At the r2SCAN+rVV10 shifted to the HSE06 gap level, Au1 Cl2 Cs3 (Immm) shows a refractive index at 589 nm (along a) of 1.85, a refractive index at 589 nm (along b) of 1.87 and a refractive index at 589 nm (along c) of 1.84.
At the r2SCAN+rVV10 shifted to the HSE06 gap level, C6H14ClEuN10O7 (P-1) shows a refractive index at 589 nm (at 40° from c) of 1.75, a refractive index at 589 nm (at 50° from c) of 2.01 and a refractive index at 589 nm (at 37° from b) of 2.19.
According to r2SCAN+rVV10 shifted to the HSE06 gap, C20H18Cl4N8Pd2 (P-1) has a refractive index at 589 nm (at 53° from c) of 1.71, a refractive index at 589 nm (at 34° from a) of 1.89 and a refractive index at 589 nm (at 35° from b) of 1.96.
At the r2SCAN shifted to the HSE06 gap level, Ba3CdRe2O9 (P-3m1) shows a refractive index at 589 nm (across c) of 0.97 and a refractive index at 589 nm (along c) of 1.71.
According to r2SCAN shifted to the HSE06 gap, Na2RhNpSe4 (P2/m) has a refractive index at 589 nm (along a) of 2.09, a refractive index at 589 nm (along b) of 2.77 and a refractive index at 589 nm (perpendicular to the ab plane) of 3.02.
According to r2SCAN shifted to the HSE06 gap, Cr1 La2 S6 Sc1 (P21/c) has a refractive index at 589 nm (at 17° from a) of 3.05, a refractive index at 589 nm (at 51° from c) of 3.11 and a refractive index at 589 nm (along b) of 3.24.
At the r2SCAN shifted to the HSE06 gap level, N8 Na4 Nb1 Pa3 (R-3m) shows a refractive index at 589 nm (across c) of 3.00 and a refractive index at 589 nm (along c) of 2.32.
According to r2SCAN+rVV10 shifted to the HSE06 gap, Hf1 Se3 Sn1 (Pnma) has a refractive index at 589 nm (along a) of 3.51, a refractive index at 589 nm (along b) of 3.97 and a refractive index at 589 nm (along c) of 3.44.
According to r2SCAN shifted to the HSE06 gap, Ba1 F4 O1 Ti1 (Pbcm) has a refractive index at 589 nm (along a) of 1.70, a refractive index at 589 nm (along b) of 1.75 and a refractive index at 589 nm (along c) of 1.82.
At the r2SCAN+rVV10 shifted to the HSE06 gap level, C8H18BrNO2SZn (P-1) shows a refractive index at 589 nm (at 5° from a) of 1.60, a refractive index at 589 nm (at 28° from b) of 1.64 and a refractive index at 589 nm (at 40° from c) of 1.67.
At the r2SCAN+rVV10 shifted to the HSE06 gap level, Tl3La2TmS6 (C2/m) shows a refractive index at 589 nm (along a) of 2.71, a refractive index at 589 nm (along b) of 2.71 and a refractive index at 589 nm (perpendicular to the ab plane) of 2.76.
According to r2SCAN shifted to the HSE06 gap, Ba1 O6 V2 (C2/m) has a refractive index at 589 nm (along b) of 1.92, a refractive index at 589 nm (at 10° from c) of 1.97 and a refractive index at 589 nm (at 23° from a) of 2.07.